Calculated properties

With r²SCAN, we obtain for Co₂NiBe₂B (space group Cmcm) a unit cell volume of 194.4 Å³ and a number of atoms in the cell of 24. Calculations on cubic perovskite lanthanum aluminium oxide with PBEsol yield a unit cell volume of 53.63 Å³, a number of formula units Z of 1 and a volume per atom of 10.73 Å³. Calculations on KRhO₂ (space group R-3m) with PET-MAD-S 1.6 (machine-learned potential) yield a unit cell volume (hexagonal axes, 12 atoms) of 150.2 Å³ and a volume per atom of 12.52 Å³. With r²SCAN, we obtain for LaScPd₂In₂ (space group P-3m1) a unit cell volume (6 atoms) of 134.5 Å³.